Calculated properties

With r2SCAN+U, we obtain for SrLaMnTaO6 [Pc] a ΔE to next VB (same spin) of 0.00 eV.